{"compound": "Al8As7Sb", "space_group": "Pm", "method": "DFT (PBEsol)", "unit cell volume [Å³]": 378.3, "number of atoms in the cell": 16}
{"compound": "Fr2AuBr5", "space_group": "P4/mmm", "method": "DFT (r2SCAN)", "unit cell volume [Å³]": 321.9, "number of atoms in the cell": 8}
{"compound": "CrO(OH)", "space_group": "Pmn21", "method": "r²SCAN+U", "unit cell volume [Å³]": 62.56, "number of formula units Z": 2}
{"compound": "Sr4In2Ag6Sn3Ge5", "space_group": "Fmm2", "method": "hybrid DFT (HSE06)", "unit cell volume (80 atoms) [Å³]": 1910, "volume per atom [Å³]": 23.87}